Calculated properties

We ran r2SCAN+SOC on electrons in Ag2HgGeS4 (I-42m) (remark: The undoped crystal's own electrons and holes change the coefficient by 10 μV/K or more up to 10¹⁸ per cm³ at 900 K, and the second set's often at heavier doping and lower temperature too. Those values hang on the gap, and on giving electrons and holes the same relaxation time. r2SCAN usually makes a gap too narrow. HSE06 gives these bands a gap of 1.22 eV) and found that its S at carrier concentration 1e+18 cm⁻³ and T = 300 K is -228 uV/K, its S at carrier concentration 1e+19 cm⁻³ and T = 300 K is -82 uV/K and its S at carrier concentration 1e+20 cm⁻³ and T = 300 K is -26 uV/K. When holes in Pb2(BO3)Br (P321) is calculated with r2SCAN+SOC, the S at carrier concentration 1e+18 cm⁻³ and T = 300 K is 638 uV/K, the S at carrier concentration 1e+19 cm⁻³ and T = 300 K is 441 uV/K, the S at carrier concentration 1e+20 cm⁻³ and T = 300 K is 253 uV/K and the S at carrier concentration 1e+21 cm⁻³ and T = 300 K is 110 uV/K. When hole transport in SnHgCu2Te2S2 (Fmm2, orthorhombic) is calculated with r2SCAN+SOC (remark: The undoped crystal's own electrons and holes change the coefficient by 10 μV/K or more up to 10²⁰ per cm³ at 300 K, up to 10²⁰ at 600 K and up to 10²¹ at 900 K, and the second set's often at heavier doping and lower temperature too. Those values, of which some even have their sign reversed, hang on the overlap, and on giving electrons and holes the same relaxation time. r2SCAN can close a real gap. HSE06 gives these bands a gap of 0.23 eV), the S at carrier concentration 1e+18 cm⁻³ and T = 300 K is 7 uV/K, the S at carrier concentration 1e+19 cm⁻³ and T = 300 K is 12 uV/K, the S at carrier concentration 1e+20 cm⁻³ and T = 300 K is 47 uV/K and the S at carrier concentration 1e+21 cm⁻³ and T = 300 K is 58 uV/K. When hole transport in RhZrP (Pnma, orthorhombic) is calculated with HSE06+SOC, the S at carrier concentration 1e+18 cm⁻³ and T = 300 K is 18 uV/K, the S at carrier concentration 1e+19 cm⁻³ and T = 300 K is 23 uV/K, the S at carrier concentration 1e+20 cm⁻³ and T = 300 K is 54 uV/K and the S at carrier concentration 1e+21 cm⁻³ and T = 300 K is 54 uV/K. We ran r2SCAN+SOC on hole transport in ordered Mg0.5Cd0.5Te (P-4m2, tetragonal) and found that its S at carrier concentration 1e+18 cm⁻³ and T = 300 K is 509 uV/K, its S at carrier concentration 1e+19 cm⁻³ and T = 300 K is 315 uV/K, its S at carrier concentration 1e+20 cm⁻³ and T = 300 K is 141 uV/K and its S at carrier concentration 1e+21 cm⁻³ and T = 300 K is 42 uV/K. When hole transport in 2H-GaS is calculated with r2SCAN+SOC, the S at carrier concentration 1e+18 cm⁻³ and T = 300 K is 499 uV/K, the S at carrier concentration 1e+19 cm⁻³ and T = 300 K is 303 uV/K and the S at carrier concentration 1e+20 cm⁻³ and T = 300 K is 124 uV/K. When electron transport in Cu2CaO4 (Pmna, orthorhombic) is calculated with r2SCAN+SOC (remark: The undoped crystal's own electrons and holes change the coefficient by 10 μV/K or more up to 10¹⁸ per cm³ at 900 K, and the second set's often at heavier doping and lower temperature too. Those values hang on the gap, and on giving electrons and holes the same relaxation time. r2SCAN usually makes a gap too narrow), the S at carrier concentration 1e+18 cm⁻³ and T = 300 K is -698 uV/K, the S at carrier concentration 1e+19 cm⁻³ and T = 300 K is -500 uV/K, the S at carrier concentration 1e+20 cm⁻³ and T = 300 K is -305 uV/K and the S at carrier concentration 1e+21 cm⁻³ and T = 300 K is -129 uV/K. When hole transport in Zr6O11 (Pmm2, orthorhombic) is calculated with HSE06+SOC, the S at carrier concentration 1e+18 cm⁻³ and T = 300 K is 547 uV/K, the S at carrier concentration 1e+19 cm⁻³ and T = 300 K is 349 uV/K, the S at carrier concentration 1e+20 cm⁻³ and T = 300 K is 152 uV/K and the S at carrier concentration 1e+21 cm⁻³ and T = 300 K is 27 uV/K. We ran HSE06+SOC on electrons in Al2MoO6 (P42/mnm) and found that its S at carrier concentration 1e+18 cm⁻³ and T = 300 K is -518 uV/K, its S at carrier concentration 1e+19 cm⁻³ and T = 300 K is -321 uV/K, its S at carrier concentration 1e+20 cm⁻³ and T = 300 K is -140 uV/K and its S at carrier concentration 1e+21 cm⁻³ and T = 300 K is -41 uV/K. We ran HSE06+SOC on electrons in Sr3Al2As4 (C2/c) and found that its S at carrier concentration 1e+18 cm⁻³ and T = 300 K is -497 uV/K, its S at carrier concentration 1e+19 cm⁻³ and T = 300 K is -303 uV/K, its S at carrier concentration 1e+20 cm⁻³ and T = 300 K is -141 uV/K and its S at carrier concentration 1e+21 cm⁻³ and T = 300 K is -64 uV/K. When hole transport in double perovskite UZnBa2O6 is calculated with HSE06+SOC, the S at carrier concentration 1e+18 cm⁻³ and T = 300 K is 666 uV/K, the S at carrier concentration 1e+19 cm⁻³ and T = 300 K is 468 uV/K, the S at carrier concentration 1e+20 cm⁻³ and T = 300 K is 274 uV/K and the S at carrier concentration 1e+21 cm⁻³ and T = 300 K is 113 uV/K. When hole transport in PtNa2F6 (P321, trigonal) is calculated with r2SCAN+SOC (remark: The holes are so heavy that they may hop rather than move in bands, which the calculation assumes), the S at carrier concentration 1e+18 cm⁻³ and T = 300 K is 803 uV/K, the S at carrier concentration 1e+19 cm⁻³ and T = 300 K is 605 uV/K, the S at carrier concentration 1e+20 cm⁻³ and T = 300 K is 406 uV/K and the S at carrier concentration 1e+21 cm⁻³ and T = 300 K is 200 uV/K. We ran r2SCAN+SOC on electron transport in wurtz-stannite GaCd2AgS4 and found that its S at carrier concentration 1e+18 cm⁻³ and T = 300 K is -269 uV/K, its S at carrier concentration 1e+19 cm⁻³ and T = 300 K is -104 uV/K and its S at carrier concentration 1e+20 cm⁻³ and T = 300 K is -28 uV/K. When hole transport in MgP2 (P43212, tetragonal) is calculated with r2SCAN+SOC, the S at carrier concentration 1e+18 cm⁻³ and T = 300 K is 657 uV/K, the S at carrier concentration 1e+19 cm⁻³ and T = 300 K is 459 uV/K, the S at carrier concentration 1e+20 cm⁻³ and T = 300 K is 268 uV/K and the S at carrier concentration 1e+21 cm⁻³ and T = 300 K is 103 uV/K. We ran HSE06+SOC on electron transport in SiO2 (R-3, rhombohedral) and found that its S at carrier concentration 1e+18 cm⁻³ and T = 300 K is -430 uV/K, its S at carrier concentration 1e+19 cm⁻³ and T = 300 K is -238 uV/K and its S at carrier concentration 1e+20 cm⁻³ and T = 300 K is -83 uV/K. We ran HSE06+SOC on hole transport in Ca2Ba2Sb2O (I4/mmm, tetragonal) and found that its S at carrier concentration 1e+18 cm⁻³ and T = 300 K is 361 uV/K, its S at carrier concentration 1e+19 cm⁻³ and T = 300 K is 177 uV/K and its S at carrier concentration 1e+20 cm⁻³ and T = 300 K is 52 uV/K. We ran HSE06+SOC on hole transport in langasite-type ZrGa5La3O14 and found that its S at carrier concentration 1e+18 cm⁻³ and T = 300 K is 724 uV/K, its S at carrier concentration 1e+19 cm⁻³ and T = 300 K is 526 uV/K, its S at carrier concentration 1e+20 cm⁻³ and T = 300 K is 332 uV/K and its S at carrier concentration 1e+21 cm⁻³ and T = 300 K is 151 uV/K. We ran r2SCAN+SOC on holes in PbZrO3 (Cm) and found that its S at carrier concentration 1e+18 cm⁻³ and T = 300 K is 504 uV/K, its S at carrier concentration 1e+19 cm⁻³ and T = 300 K is 312 uV/K, its S at carrier concentration 1e+20 cm⁻³ and T = 300 K is 156 uV/K and its S at carrier concentration 1e+21 cm⁻³ and T = 300 K is 63 uV/K. We ran r2SCAN+SOC on holes in monoclinic BaBiO3 (C2/m) (remark: The undoped crystal's own electrons and holes change the coefficient by 10 μV/K or more up to 10¹⁸ per cm³ at 300 K, up to 10²⁰ at 600 K and up to 10²⁰ at 900 K, and the second set's often at heavier doping and lower temperature too. Those values, of which some even have their sign reversed, hang on the gap, and on giving electrons and holes the same relaxation time. r2SCAN usually makes a gap too narrow. HSE06 gives these bands a gap of 0.59 eV) and found that its S at carrier concentration 1e+18 cm⁻³ and T = 300 K is 384 uV/K, its S at carrier concentration 1e+19 cm⁻³ and T = 300 K is 433 uV/K, its S at carrier concentration 1e+20 cm⁻³ and T = 300 K is 240 uV/K and its S at carrier concentration 1e+21 cm⁻³ and T = 300 K is 66 uV/K. We ran HSE06+SOC on hole transport in cubic NaClO3 (remark: The holes are so heavy that they may hop rather than move in bands, which the calculation assumes) and found that its S at carrier concentration 1e+18 cm⁻³ and T = 300 K is 813 uV/K, its S at carrier concentration 1e+19 cm⁻³ and T = 300 K is 615 uV/K, its S at carrier concentration 1e+20 cm⁻³ and T = 300 K is 416 uV/K and its S at carrier concentration 1e+21 cm⁻³ and T = 300 K is 215 uV/K. We ran r2SCAN+SOC on hole transport in CaC2O2N2 (R3c, rhombohedral) and found that its S at carrier concentration 1e+18 cm⁻³ and T = 300 K is 768 uV/K, its S at carrier concentration 1e+19 cm⁻³ and T = 300 K is 569 uV/K, its S at carrier concentration 1e+20 cm⁻³ and T = 300 K is 371 uV/K and its S at carrier concentration 1e+21 cm⁻³ and T = 300 K is 172 uV/K. When electron transport in Li2O (Fm-3m, cubic) is calculated with HSE06+SOC, the S at carrier concentration 1e+18 cm⁻³ and T = 300 K is -504 uV/K, the S at carrier concentration 1e+19 cm⁻³ and T = 300 K is -308 uV/K, the S at carrier concentration 1e+20 cm⁻³ and T = 300 K is -131 uV/K and the S at carrier concentration 1e+21 cm⁻³ and T = 300 K is -33 uV/K. When hole transport in SnAu2CaSe4 (I222, orthorhombic) is calculated with r2SCAN+SOC, the S at carrier concentration 1e+18 cm⁻³ and T = 300 K is 484 uV/K, the S at carrier concentration 1e+19 cm⁻³ and T = 300 K is 288 uV/K, the S at carrier concentration 1e+20 cm⁻³ and T = 300 K is 113 uV/K and the S at carrier concentration 1e+21 cm⁻³ and T = 300 K is 28 uV/K. We ran r2SCAN+SOC on electron transport in Zr3Ba4O10 (I4/mmm, tetragonal) and found that its S at carrier concentration 1e+18 cm⁻³ and T = 300 K is -482 uV/K, its S at carrier concentration 1e+19 cm⁻³ and T = 300 K is -286 uV/K, its S at carrier concentration 1e+20 cm⁻³ and T = 300 K is -109 uV/K and its S at carrier concentration 1e+21 cm⁻³ and T = 300 K is -44 uV/K. We ran HSE06+SOC on hole transport in Y4Te3Se4 (C2/m, monoclinic) and found that its S at carrier concentration 1e+18 cm⁻³ and T = 300 K is 582 uV/K, its S at carrier concentration 1e+19 cm⁻³ and T = 300 K is 386 uV/K, its S at carrier concentration 1e+20 cm⁻³ and T = 300 K is 207 uV/K and its S at carrier concentration 1e+21 cm⁻³ and T = 300 K is 79 uV/K. We ran r2SCAN+SOC on electron transport in Mg3SnC4O12 (R32, rhombohedral) and found that its S at carrier concentration 1e+18 cm⁻³ and T = 300 K is -617 uV/K, its S at carrier concentration 1e+19 cm⁻³ and T = 300 K is -419 uV/K, its S at carrier concentration 1e+20 cm⁻³ and T = 300 K is -228 uV/K and its S at carrier concentration 1e+21 cm⁻³ and T = 300 K is -81 uV/K. When holes in SbAsTeSe2 (R3m) is calculated with r2SCAN+SOC (remark: The undoped crystal's own electrons and holes change the coefficient by 10 μV/K or more up to 10¹⁹ per cm³ at 600 K and up to 10²⁰ at 900 K, and the second set's often at heavier doping and lower temperature too. Those values hang on the gap, and on giving electrons and holes the same relaxation time. r2SCAN usually makes a gap too narrow. HSE06 gives these bands a gap of 0.32 eV), the S at carrier concentration 1e+18 cm⁻³ and T = 300 K is 322 uV/K, the S at carrier concentration 1e+19 cm⁻³ and T = 300 K is 214 uV/K, the S at carrier concentration 1e+20 cm⁻³ and T = 300 K is 151 uV/K and the S at carrier concentration 1e+21 cm⁻³ and T = 300 K is 41 uV/K. When electron transport in ZnBaSi3O8 (P-1, triclinic) is calculated with HSE06+SOC, the S at carrier concentration 1e+18 cm⁻³ and T = 300 K is -397 uV/K, the S at carrier concentration 1e+19 cm⁻³ and T = 300 K is -207 uV/K and the S at carrier concentration 1e+20 cm⁻³ and T = 300 K is -65 uV/K. When electrons in Ba2YGaS5 (P-1) is calculated with HSE06+SOC, the S at carrier concentration 1e+18 cm⁻³ and T = 300 K is -434 uV/K, the S at carrier concentration 1e+19 cm⁻³ and T = 300 K is -241 uV/K and the S at carrier concentration 1e+20 cm⁻³ and T = 300 K is -84 uV/K. We ran HSE06+SOC on hole transport in Cd2OS (Cm, monoclinic) and found that its S at carrier concentration 1e+18 cm⁻³ and T = 300 K is 610 uV/K, its S at carrier concentration 1e+19 cm⁻³ and T = 300 K is 412 uV/K, its S at carrier concentration 1e+20 cm⁻³ and T = 300 K is 220 uV/K and its S at carrier concentration 1e+21 cm⁻³ and T = 300 K is 57 uV/K. When holes in La3ZnAlS7 (P63) is calculated with HSE06+SOC, the S at carrier concentration 1e+18 cm⁻³ and T = 300 K is 542 uV/K, the S at carrier concentration 1e+19 cm⁻³ and T = 300 K is 347 uV/K, the S at carrier concentration 1e+20 cm⁻³ and T = 300 K is 169 uV/K and the S at carrier concentration 1e+21 cm⁻³ and T = 300 K is 58 uV/K. When electrons in CuInMo2O8 (C2/c) is calculated with r2SCAN+SOC (remark: The undoped crystal's own electrons and holes change the coefficient by 10 μV/K or more up to 10¹⁹ per cm³ at 600 K and up to 10²⁰ at 900 K, and the second set's often at heavier doping and lower temperature too. Those values hang on the gap, and on giving electrons and holes the same relaxation time. r2SCAN usually makes a gap too narrow. HSE06 gives these bands a gap of 1.18 eV), the S at carrier concentration 1e+18 cm⁻³ and T = 300 K is -646 uV/K, the S at carrier concentration 1e+19 cm⁻³ and T = 300 K is -448 uV/K, the S at carrier concentration 1e+20 cm⁻³ and T = 300 K is -252 uV/K and the S at carrier concentration 1e+21 cm⁻³ and T = 300 K is -81 uV/K.